We ran PBE+U on Na₄Tl₂Fe₃O₆ (space group C2/c) and found that its unit cell volume is 957.0 Å³ and its number of atoms in the cell is 60.
We ran r²SCAN+U on GdMnGe₂O₇ (space group Cmme) and found that its unit cell volume is 505.6 Å³, its number of atoms in the cell is 44 and its volume per atom is 11.49 Å³.
We ran r²SCAN+U on K2ZrV2O8 (space group P-3) and found that its unit cell volume (13 atoms) is 232.3 Å³.
When NaMoO₃ (space group P2₁/c) is calculated with r²SCAN+U, the unit cell volume is 227.4 Å³ and the number of atoms in the cell is 20.